Within EAM (force field), MoFe4 in I4/m is found to have a unit cell volume of 124.1 Å³, a number of formula units Z of 2 and a volume per atom of 12.41 Å³.
AuLi₈ in I4/mmm, No. 139 was studied in DFT-r2SCAN, where its unit cell volume (Z = 2) equals 324.4 Å³.